Calculated properties

Formula & Space group & System & Theory & Remark & Result \\
\hline
Mg5Pt4Sn & P4/mmm & - & r²SCAN & - & width of the hyperbolic region 0.00 eV; average interband ε₂ between 800 and 2500 nm 44 \\
YO(OH) & P21/m & - & r²SCAN & - & elastic constant C44 46.4 GPa; elastic constant C55 57.9 GPa; elastic constant C66 86.0 GPa; elastic constant C15 6.2 GPa; elastic constant C25 10.0 GPa; elastic constant C35 -9.8 GPa \\
Al4TiGeO10 & Amm2 & - & GGA-PBEsol & without LO-TO splitting & ω_max(Γ) 876 cm-1 \\
MgZnSSe & Pm, No. 6 & under biaxial strain of +0.8% in the (001) plane & GGA-PBEsol & - & calculated bandgap 1.91 eV \\
Y8Ge3SbTe4 & R-3m, No. 166 & - & r2SCAN+rVV10 & - & ε′(633 nm) 7.5; imaginary part of the dielectric function at 633 nm 12 \\
diamond cubic Si & Fd-3m & Ge on Si's site next to interstitial F & HSE & - & binding energy E_b (positive = bound) for (Ge_Si-F_i) (q = +1) formed from Ge_Si (q = 0) + F_i (q = +1) -0.01 eV; binding energy E_b (positive = bound) for (Ge_Si-F_i) (q = -1) formed from Ge_Si (q = 0) + F_i (q = -1) 0.06 eV \\
MgAlVO4 & Imma & - & HSE & - & largest unsigned sphere-projected magnetic moment among vanadium sites 1.51 μ_B \\
La8FeSn2 & C2/m, No. 12 & - & r²SCAN & - & maximum ρλ over the transport axes 42.2 ×10⁻¹⁶ Ω m²; spin polarization P of the electric current -2 % \\
MgCoTi(PO4)3 & R3c, No. 161 & - & HSE & - & calculated minimum direct band gap 3.04 eV \\
AgCuHgGeS4 & I-4, No. 82 & holes & HSE06 + SOC & - & S (600 K, doping 1e+18 cm⁻³) 692 μV K⁻¹; S (600 K, doping 1e+19 cm⁻³) 494 μV K⁻¹; S (600 K, doping 1e+20 cm⁻³) 300 μV K⁻¹; S (600 K, doping 1e+21 cm⁻³) 130 μV K⁻¹ \\
Sr3NbN3 & Cmcm, No. 63 & - & PET-OMat-S (machine-learned potential) & - & bulk modulus K 68 GPa \\
CdZn2(BO3)2 & P1, No. 1 & - & HSE & - & calculated bandgap 4.08 eV \\
WCrRh6 & P4/mmm & - & r²SCAN & - & modulus of rigidity (G) 164 GPa; Young's modulus of elasticity 409 GPa; ν 0.25; ρ 12.8 g/cm³; K 269 GPa; universal anisotropy index A^U 0.34 \\
Cd7Se3Te4 & R3m & - & HSE & - & calculated minimum direct band gap 0.996 eV \\
(11-20)-oriented Cu2Sb3 surface & R-3c, No. 167 & 14.0-Å-thick slab & GGA-PBEsol & - & calculated bandgap 0.00 eV \\
TmWO4Cl & P-1, No. 2 & - & HSE & - & optical dielectric constant 3.25; index of refraction (n) 1.80; birefringence 0.065; below-gap reflectance 0.082; high-frequency polarizability α_∞ 12.1 Å³ per formula unit \\
GaSb-I & - & Ga on the Sb site complexed with Ga on the Sb site & HSE & - & M_tot (q = -2) 0 μ_B; M_tot (q = -3) 1 μ_B \\
TiWMn & I4mm, No. 107 & - & optB86b-vdW & - & density of electronic states g(E) within roughly 0.4 eV on either side of the Fermi level 0.502 states/eV per atom \\
K2AgRhCl6 & P-3m1, No. 164 & - & HSE & - & calculated minimum direct band gap 2.92 eV; calculated E_gap with SO coupling 2.82 eV \\
Zn3PCl3 & Pm, No. 6 & - & r2SCAN+rVV10 shifted to the HSE06 gap & - & refractive index at 589 nm at 27° to the c axis 2.08; n(589 nm) at 26° from the a axis 2.10; refractive index at 589 nm for light polarized along b 2.13 \\
Ag3RuCl6 & R-3, No. 148 & - & r2SCAN+rVV10 & - & formation energy -0.71 eV/atom \\
Pd8In2Bi & C2/m, No. 12 & - & r²SCAN & - & V_zz at the In nucleus -5.69 ×10²¹ V/m²; EFG asymmetry parameter η at the In site 0.89; absolute value of eQV_zz/h at the indium nucleus 106 MHz; highest-frequency In NQR line 16.5 MHz; V_zz at the Bi nucleus -21.9 ×10²¹ V/m²; EFG asymmetry parameter η at the Bi site 0.24 \\
SrPdGa11 & C2/m, No. 12 & - & r²SCAN & - & imaginary part of the interband dielectric function at 3 eV 14; imaginary part of the interband dielectric function at 5 eV 3.8 \\
Sc4CoNi & C2/c, No. 15 & - & r²SCAN & elastically unstable & elastic constant C11 125 GPa; elastic constant C12 35.2 GPa; elastic constant C13 41.0 GPa; elastic constant C22 114 GPa; elastic constant C23 44.3 GPa; elastic constant C33 146 GPa \\
a-O-In-Ga-Zn (14.3 at.% In, 14.3 at.% Ga and 14.3 at.% Zn, balance O) & - & gallium-site germanium, site-averaged, EF at VBM, chemical potentials referenced to elemental Ge and α-Ga & r²SCAN & the same calculation in HSE06 failed its lab check; a learned potential made the glass & formation energy of the +1 charge state -0.93 eV \\
Ca3LaCo8P8 & P4/mmm, No. 123 & - & r2SCAN + SOC & - & magnetization due to electron spin 0.23 T \\
ScIrAl & Pnma & - & r²SCAN & - & modulus of rigidity (G) 43.2 GPa; Young's modulus of elasticity 118 GPa; ν 0.37; ρ 8.58 g/cm³; K 145 GPa; universal anisotropy index A^U 0.34 \\
Nb3Ir & Pm-3n & Mn substituting for Ir, 1 in 8 & HSE12s & - & density of electronic states g(E) within roughly 0.4 eV on either side of the Fermi level 0.439 states/eV per atom \\
ZrMo2 & Fd-3m, No. 227 & at the lattice parameters of ZrCo2 & r2SCAN+rVV10 & - & density of electronic states g(E) within roughly 0.2 eV on either side of the Fermi level 0.564 states/eV per atom \\
(10-10)-oriented Ba2Cu6P3 surface & P-62m, No. 189 & 13.3-Å-thick slab & r²SCAN & - & density of electronic states g(E) within roughly 0.2 eV on either side of the Fermi level 0.196 states/eV per atom \\
LuYN2 & R-3m, No. 166 & - & r²SCAN & - & cell volume per atom 14.0 Å³ per atom \\
YNi6As4 & P-6m2, No. 187 & - & r²SCAN & - & Y 4d PDOS at E_F (states/eV/Y atom) 0.31; Ni 3d PDOS at E_F (states/eV/Ni atom) 0.50; As 4s PDOS at E_F (states/eV/As atom) 0.061; As 4p PDOS at E_F (states/eV/As atom) 0.29 \\